| Crystal | Symmetry | Method | Result |
|---|---|---|---|
| Sc₂Ti₃N₄ (scandium titanium nitride) | P3̄m1, No. 164 | optPBE-vdW | volume of the unit cell 102.8 Å³; number of atoms in the cell 9; volume per atom 11.42 Å³ |
| NiRu3As6P2 | P2/m | r2SCAN meta-GGA | volume of the unit cell (12 atoms) 193.1 Å³ |
| KDySe₂ (potassium dysprosium selenide) | R3̄m, No. 166 | r2SCAN+rVV10 | volume of the unit cell (hexagonal axes) 340.4 Å³; number of atoms in the cell 12 |
| ordered Hg₀.₅Cd₀.₅S₀.₅Te₀.₅ | R3m, No. 160 | CHGNet 0.3.0 (machine-learned potential) | volume of the unit cell (hexagonal axes, 12 atoms) 372.5 Å³; volume per atom 31.04 Å³ |